Crystal	Space group	Functional	Result
SnAuV$_{2}$	No. 139	r²SCAN	number of electrons in occupied 3d states per V atom 4.0; barycentre of the filled part of the V 3d band referenced to the Fermi energy -1.69 eV; number of electrons in occupied 5d states per Au atom 9.6; barycentre of the filled part of the Au 5d band referenced to the Fermi energy -5.62 eV; number of electrons in occupied 5s states per Sn atom 1.4; barycentre of the filled part of the Sn 5s band referenced to the Fermi energy -8.58 eV
PtFr$_{2}$Cl$_{6}$	No. 225	r2SCAN+rVV10	number of electrons in occupied 5d states per Pt atom 8.0; occupied Pt 5d band center relative to the valence band maximum -3.10 eV; number of electrons in occupied 3p states per Cl atom 5.4; occupied Cl 3p band center relative to the valence band maximum -1.50 eV
Ni$_{4}$Zr$_{2}$HfAs$_{4}$	No. 6	r²SCAN	number of electrons in occupied 5d states per Hf atom 3.1; barycentre of the filled part of the Hf 5d band referenced to the Fermi energy -3.31 eV; number of electrons in occupied 4d states per Zr atom 3.2; barycentre of the filled part of the Zr 4d band referenced to the Fermi energy -3.05 eV; number of electrons in occupied 3d states per Ni atom 8.9; barycentre of the filled part of the Ni 3d band referenced to the Fermi energy -2.28 eV
GaZn$_{3}$Rh$_{4}$	No. 139	r²SCAN	number of electrons in occupied 4d states per Rh atom 8.6; barycentre of the filled part of the Rh 4d band referenced to the Fermi energy -2.13 eV; number of electrons in occupied 3d states per Zn atom 10; barycentre of the filled part of the Zn 3d band referenced to the Fermi energy -6.84 eV; number of electrons in occupied 4s states per Ga atom 1.2; barycentre of the filled part of the Ga 4s band referenced to the Fermi energy -7.21 eV
Au$_{2}$Y$_{7}$Te$_{2}$	No. 44	r²SCAN	number of electrons in occupied 5p states per Te atom 4.5; barycentre of the filled part of the Te 5p band referenced to the Fermi energy -4.27 eV
Zn$_{3}$PtMg$_{2}$	No. 166	r²SCAN	number of electrons in occupied 5d states per Pt atom 9.4; barycentre of the filled part of the Pt 5d band referenced to the Fermi energy -3.73 eV; number of electrons in occupied 3d states per Zn atom 10; barycentre of the filled part of the Zn 3d band referenced to the Fermi energy -7.79 eV
tetragonal BeCdSn2P4	I-4	r²SCAN	number of electrons in occupied 4d states per Cd atom 10; occupied Cd 4d band center relative to the valence band maximum -8.33 eV; number of electrons in occupied 5s states per Sn atom 1.3; occupied Sn 5s band center relative to the valence band maximum -8.17 eV; number of electrons in occupied 5p states per Sn atom 2.2; number of electrons in occupied 3p states per P atom 3.9
Zn$_{2}$Li$_{8}$Ge$_{3}$	No. 167	r²SCAN	number of electrons in occupied 3d states per Zn atom 10; barycentre of the filled part of the Zn 3d band referenced to the Fermi energy -7.68 eV; number of electrons in occupied 4s states per Ge atom 1.6; barycentre of the filled part of the Ge 4s band referenced to the Fermi energy -8.58 eV; number of electrons in occupied 4p states per Ge atom 4.3; barycentre of the filled part of the Ge 4p band referenced to the Fermi energy -2.31 eV